Q: What does r2SCAN+rVV10 give for a neutral vacancy on the S sublattice in K3BS3 (space group P21/c, No. 14) (Wyckoff position 4e at (0.35, 0.19, 0.9), S-rich limit)?
A: The unrelaxed formation energy E_f is 4.36 eV and the Δμ_tot is 0.0 μB.

Q: What does r2SCAN shifted to the HSE06 gap give for NpNaP2O7 (space group C2, No. 5)?
A: The direct optical absorption onset E_onset at 1 μm⁻¹ is 3.50 eV, the theoretical optical absorption onset relative to E_g is 0.25 eV, the direct optical absorption onset E_onset at 10 μm⁻¹ is 4.88 eV, the 589 nm absorption coefficient due to k-conserving transitions is 0.00 per μm and the limiting efficiency of a 0.5-micrometre-thick solar cell based on the direct absorption spectrum is 1.3 %.

Task: estimate the mBJ result for HgZnS2 (space group Pmc21, No. 26).
Answer: theoretical energy gap 1.82 eV

Task: estimate the r2SCAN+U result for CeTiO3Cl (space group C2/m).
Answer: magnetisation μ_0M 0.12 T

Q: What does r2SCAN+rVV10 give for GdHIBr (space group P63mc, No. 186)?
A: The magnetic moment per atom is 0.00 μ_B/atom.

Q: What does r2SCAN+rVV10 give for NbBi2 (space group C2/m)?
A: The N(E_F) with SOC is 0.20 per eV per atom.

Q: What does r2SCAN+rVV10 give for amorphous Ge22In13Se65 (remark: a learned potential made the glass)?
A: The ρ is 4.65 g/cm³.

Q: What does WC give for Mg2Sc2Pd5Pt7 (space group I-42m)?
A: The density of states within about 0.4 eV of the Fermi energy is 0.800 states/eV per atom.